* Bi3AsTe6 (space group R3m): HSE06 cell volume (hexagonal axes) 1030 Å³, number of formula units Z 3
* Au2Cu2SnBi (space group Cmmm): r²SCAN cell volume 461.2 Å³, number of atoms in the cell 24
* TlSbTe2 (space group R-3m): r2SCAN+rVV10 cell volume (hexagonal axes, 12 atoms) 399.5 Å³
* Rh8Ni (space group I4/mmm): GFN1-xTB (tight binding) cell volume (Z = 2) 252.5 Å³, volume per atom 14.03 Å³
* Y2Ga2AlAs5 (space group R3m): r²SCAN cell volume (hexagonal axes) 807.4 Å³, number of atoms in the cell 30
* Zr2Co (space group I4/mmm): PBEsol cell volume 105.4 Å³, number of atoms in the cell 6, volume per atom 17.56 Å³
* ordered SnS0.25Se0.75 (space group Pmmm): r²SCAN cell volume (8 atoms) 211.7 Å³, volume per atom 26.46 Å³
* ordered Hf0.75Zr0.25O2 (space group P-4m2): r²SCAN cell volume (12 atoms) 133.7 Å³
* CoCuAl (space group F-43m): PBEsol cell volume 164.1 Å³, number of atoms in the cell 12
* ordered TlIn0.75Al0.25S2 (space group P6_3/mmc): r2SCAN+rVV10 cell volume 733.8 Å³, number of atoms in the cell 32
* HfHO (space group P4/nmm): r²SCAN cell volume (Z = 2) 54.06 Å³
* NiSc (space group Pm-3m): HSE06 cell volume 31.44 Å³, number of atoms in the cell 2
* Sr2MgBi2 (space group Cmc2_1): r2SCAN0 cell volume 712.9 Å³, number of atoms in the cell 20, volume per atom 35.65 Å³
* CdSn5O6 (space group Pmm2): PBE+D3(BJ) cell volume (Z = 1) 205.5 Å³
* Ge (space group P-62m): PBEsol cell volume (9 atoms) 165.6 Å³
* Gd2Zn6Ge3 (space group P-62m): r²SCAN cell volume (Z = 1) 197.9 Å³
* ZnIn2 (space group I4/mcm): r²SCAN cell volume (Z = 4) 265.1 Å³
* CsKNaAs (space group P-3m1): r²SCAN cell volume 293.3 Å³, number of formula units Z 2
* PbSn4SeTe4 (space group I4/mmm): HISS cell volume 627.9 Å³, number of atoms in the cell 20
* La6IrO12 (space group R-3): r²SCAN cell volume (hexagonal axes, 57 atoms) 912.2 Å³
* Hf4N5 (space group C2/m): MACE-MPA-0 (machine-learned potential) cell volume 229.7 Å³, number of atoms in the cell 18
* Ba24Zr3RuO31S (space group P4mm): r²SCAN cell volume 1256 Å³, number of atoms in the cell 60
* Ag2SO3 (space group P2_1/c): PBEsol cell volume (Z = 4) 342.9 Å³
* PdIn3 (space group P4/mmm): r²SCAN cell volume 87.80 Å³, number of formula units Z 1
* antiferrodistortive SrTiO3: PBEsol cell volume (20 atoms) 238.5 Å³
* CoZrF6 (space group R-3m): r2SCAN+U cell volume (hexagonal axes, 24 atoms) 396.5 Å³
* CuAg (space group P-6m2): r²SCAN cell volume 29.16 Å³, number of atoms in the cell 2
* Sr3CaAu2P2 (space group Cm): PBEsol (remark: doubtful: it relaxed to a cell whose proportions differ from the given one's by over 8%) cell volume (16 atoms) 468.3 Å³, volume per atom 29.27 Å³
* CsKY2Cd2N4 (space group I-42m): PW91 cell volume 481.5 Å³, number of atoms in the cell 20
* BaPbWO6 (space group P312): PET-OMat-S (machine-learned potential) cell volume (9 atoms) 155.7 Å³
* alpha-MoB: LDA cell volume 159.9 Å³, number of atoms in the cell 16, volume per atom 9.995 Å³
* Ag12InSn2 (space group I4/m): PBEsol cell volume 531.3 Å³, number of atoms in the cell 30